When conduction-band electrons in Ba2SrTi3O9 (space group Cmm2) is calculated with HSE06 with spin–orbit coupling, the thermopower at room temperature for a doping level of 1e+18 cm⁻³ is -512 μV/K, the thermopower at room temperature for a doping level of 1e+19 cm⁻³ is -317 μV/K, the thermopower at room temperature for a doping level of 1e+20 cm⁻³ is -142 μV/K and the thermopower at room temperature for a doping level of 1e+21 cm⁻³ is -33 μV/K.
When IrPt2Cu (space group Pmmm) is calculated with DFT (r2SCAN), the wavenumber of the lowest-lying optical phonon at the Brillouin zone centre (negative if imaginary) is 96.55 cm-1.
When TiTaNiPd (space group P4mm) is calculated with DFT (r2SCAN), the G-modulus is 79.5 GPa, the modulus of elasticity in tension is 209 GPa, the Poisson ratio (ν) is 0.32, the density is 11 g/cc, the bulk modulus is 190 GPa and the universal anisotropy is 0.48.
We ran r²SCAN+SOC on the (001) LaRuIn4 surface (space group Pmma) (22.2 Å film) and found that its electron work function is 3.34 eV.
When Y5In2Te2 (space group Cmce) is calculated with r²SCAN+rVV10, the distance between nearest indium atoms is 2.94 angstrom, the minimum yttrium–indium bond distance d_min is 3.12 angstrom and the minimum yttrium–tellurium bond distance d_min is 3.14 angstrom.
We ran r²SCAN+U on Sr3LaCo2O8 (space group Cm) and found that its formation energy per atom is -2.51 eV/atom.
When ScIr2Ga (space group Fm-3m) (+1% biaxial strain in the (110) plane) is calculated with hybrid DFT (HSE06), the wavenumber of the lowest-lying optical phonon at the Brillouin zone centre (negative if imaginary) is 156.2 cm-1.
When Zr4V3Fe3W2 (space group R-3m) is calculated with PBEsol+DMFT, the largest paramagnetic-state d-shell local moment at long times is 0.854 μ_B, the largest instantaneous d-shell magnetic moment is 2.001 μ_B and the mass enhancement factor is 1.588.
We ran DFT (r2SCAN) on FeAl5 (space group P-62m) (spins alternating (0001) planes) and found that its volume per atom is 14.2 Å3/atom.
We ran N12 on KNa4CuO2Se (space group P4/mmm) (+3% uniaxial strain along [001], other dimensions held) and found that its wavenumber of the lowest-lying optical phonon at the Brillouin zone centre (negative if imaginary) is -124.3 cm-1, its orientationally averaged electronic relative permittivity ε_r,∞ is 3.508 and its orientationally averaged refractive index in the long-wavelength limit is 1.873.
We ran DFT (r2SCAN) on Sr2Sc2O5 (space group C2/m) and found that its percent a-axis strain at 1% volumetric strain is 0.43, its axial strain ε_b (%) at a volume strain of 1% is 0.00 and its percent expansion of the c axis for 1% volume expansion is 0.10.
We ran M06-SX on a bismuth atom occupying an yttrium lattice site (BiY) (next to 5 P and 1 Se) in Y4P3Se (space group I4/mmm) (1 in 16) and found that its average DOS within approximately ±0.4 eV of the Fermi level is 0.169 states/eV per atom.